Ga3Cu2Zr2 [Cmcm] by DFT (r2SCAN) => mean imaginary part of the interband dielectric function from 800 to 2500 nm 38
AlPtScSi [Cmc2_1] by DFT (r2SCAN) => mean imaginary part of the interband dielectric function from 800 to 2500 nm 22
GaSc4O [Cmcm] by DFT (r2SCAN) => mean imaginary part of the interband dielectric function from 800 to 2500 nm 24
LaRu2SiP [I4mm] by DFT (r2SCAN) => mean imaginary part of the interband dielectric function from 800 to 2500 nm 18
Mn5Nb4Ta [P4/mmm] by DFT (r2SCAN) => mean imaginary part of the interband dielectric function from 800 to 2500 nm 16
Pb3CuZr5 [P6_3/mcm] by DFT (r2SCAN) => mean imaginary part of the interband dielectric function from 800 to 2500 nm 27
Au2Ag2Ge [C2/m] by DFT (r2SCAN) => mean imaginary part of the interband dielectric function from 800 to 2500 nm 51
Zn3Pr2Ge6 [Cmcm] by DFT (r2SCAN) => mean imaginary part of the interband dielectric function from 800 to 2500 nm 27
Zn2Ir4ZrHf [P4/mmm] by DFT (r2SCAN) => mean imaginary part of the interband dielectric function from 800 to 2500 nm 44
RhFe2 [P-3m1] by DFT (r2SCAN) => mean imaginary part of the interband dielectric function from 800 to 2500 nm 44
Pd2Sc2Ge3 [Cmcm] by DFT (r2SCAN) => mean imaginary part of the interband dielectric function from 800 to 2500 nm 25
SnCu4Sr2Sb3 [P-4m2] by DFT (r2SCAN) => mean imaginary part of the interband dielectric function from 800 to 2500 nm 23